DFT results

compound	symmetry	system	method	remark	result	expt.
diamond cubic Si	-	O–vacancy complex (O(i)–V(Si))	r²SCAN	-	(+1/0) donor level above the valence band -0.10 eV; (0/−1) acceptor level above the valence band 0.62 eV	-
wurtzite SiC	-	N-on-C substitution (NC)	r2SCAN with HSE06 band edges	further charges may be stable	(+1/0) donor level above the valence band 3.12 eV; (+1/0) donor level below the conduction band 0.05 eV	SiC (4H, P63mc): defect level below the conduction band 50 meV, or 0.05 eV (for N, donor, hexagonal site h); SiC (phase not stated): defect level below the conduction band 0.085 eV (for N, donor)
rhombohedral MoTeO6	R-3, #148	Tb-on-Mo substitution (TbMo)	r2SCAN with HSE06 band edges	4f levels left out	(+3/+1) transition level above the valence band 1.57 eV; (+3/+1) transition level below the conduction band 1.31 eV	-
monoclinic HfO2	-	Cu–In complex (Cu(i)–In(Hf))	r²SCAN	the host may rearrange around In_Hf–Cu_i(-2)	(0/−2) transition level above the valence band 4.14 eV	-
amorphous AlN	-	S on N's site, mean over sites	HSE	this method failed its lab check in oxides; a learned potential made the glass; the carrier often lies away from the defect	(+2/+1) double donor level above the valence band 0.19 eV; (+2/+1) double donor level below the conduction band 3.33 eV; (+1/0) donor level above the valence band 2.94 eV; (+1/0) donor level below the conduction band 0.58 eV; (0/−1) acceptor level above the valence band 2.89 eV; (0/−1) acceptor level below the conduction band 0.63 eV	-
cubic ordered In0.75Ga0.25P	P-43m, #215	In vacancy (VIn)	HSE	-	(+3/+1) transition level above the valence band 0.37 eV; (+3/+1) transition level below the conduction band 1.20 eV; (+1/−3) transition level above the valence band 1.15 eV; (+1/−3) transition level below the conduction band 0.42 eV	-
rhombohedral Sr6CaHf(BO3)6	R-3, #148	O vacancy (VO), on the 18f position with (x, y, z) = (0.01, 0.26, 0.19)	r2SCAN with HSE06 band edges	-	(+2/0) transition level above the valence band 3.85 eV; (+2/0) transition level below the conduction band 2.62 eV; (0/−1) acceptor level above the valence band 5.86 eV; (0/−1) acceptor level below the conduction band 0.61 eV; (−1/−2) double acceptor level above the valence band 6.24 eV; (−1/−2) double acceptor level below the conduction band 0.22 eV	-
tetragonal BaO2	I4/mmm, #139	C-on-O substitution (CO)	HSE	further charges may be stable	(+1/0) donor level above the valence band 1.05 eV; (+1/0) donor level below the conduction band 2.76 eV	-